Sn₂Ge₄SiC in Fmm2 by rSCAN (remark: doubtful: it includes the strain energy of another functional's geometry) => energy relative to the composition-weighted average of SnGe₂C and SnGe₂Si in their Pmm2 forms -28.55 meV atom⁻¹